First-principles data

When monoclinic arsenic triselenide (space group No. 14) is calculated with r²SCAN+rVV10, the elastic tensor component C46 is 2.1 GPa.